In the lab, SrTaO2N (perovskite, I4/mcm) shows an optical gap of 2.1 eV (powder, from absorption onset wavelength, diffuse reflectance).
Task: estimate the r2SCAN result for SrTaO2N (Cc).
Answer: calculated least direct gap with spin-orbit coupling 1.56 eV

Task: estimate the r2SCAN result for KSbIF3 (P-1).
Answer: calculated least direct gap with spin-orbit coupling 3.46 eV

Task: estimate the r2SCAN result for La3Hf2O4N3 (Imm2).
Answer: calculated least direct gap with spin-orbit coupling 2.14 eV

Q: What does r2SCAN+rVV10 give for ZnBi$_{2}$Se$_{4}$ (C2/m)?
A: The calculated least direct gap with spin-orbit coupling is 0.89 eV.

Q: What does r2SCAN+rVV10 give for NaTlBr4 (Cmcm)?
A: The calculated least direct gap with spin-orbit coupling is 1.81 eV.

Q: What does r2SCAN+rVV10 give for Tl$_{2}$Li$_{2}$GeTe$_{4}$ (Fmm2)?
A: The calculated least direct gap with spin-orbit coupling is 0.63 eV.

Q: What does r2SCAN+rVV10 give for IrRbSe$_{2}$ (P$\bar{3}$m1)?
A: The calculated least direct gap with spin-orbit coupling is 1.38 eV.

Task: estimate the r2SCAN+rVV10 result for C$_{12}$H$_{11}$CuIN$_{3}$O (P$\bar{1}$).
Answer: calculated least direct gap with spin-orbit coupling 1.71 eV

Task: estimate the r2SCAN result for MgBiKF$_{6}$ (P$\bar{3}$1c).
Answer: calculated least direct gap with spin-orbit coupling 4.59 eV

Q: What does r2SCAN give for PbRa$_{4}$F$_{10}$ (R$\bar{3}$m)?
A: The calculated least direct gap with spin-orbit coupling is 4.99 eV.

Q: What does r2SCAN+rVV10 give for Tl$_{4}$CsBr$_{5}$ (Immm)?
A: The calculated least direct gap with spin-orbit coupling is 2.57 eV.

Task: estimate the r2SCAN+rVV10 result for Pb$_{4}$CaS$_{5}$ (Immm).
Answer: calculated least direct gap with spin-orbit coupling 0.58 eV

Task: estimate the r2SCAN+rVV10 result for PbBF$_{4}$Br (C2/m).
Answer: calculated least direct gap with spin-orbit coupling 3.68 eV

Task: estimate the r2SCAN+rVV10 result for Mg$_{4}$TeSe$_{3}$ (R3m).
Answer: calculated least direct gap with spin-orbit coupling 1.90 eV